Calculated properties

Calculations on KIr₂As₂ in I4/mmm with r²SCAN yield a C_abs/V of a small sphere in water (400–700 nm) of 13 μm²/μm³ and a C_abs/V of a small sphere in water (700–1350 nm) of 5.3 μm²/μm³.
Calculations on Ba₂RhPt₃Ga₄ in P-4m2 with r²SCAN yield a C_abs/V of a small sphere in water (400–700 nm) of 24 μm²/μm³ and a C_abs/V of a small sphere in water (700–1350 nm) of 5.0 μm²/μm³.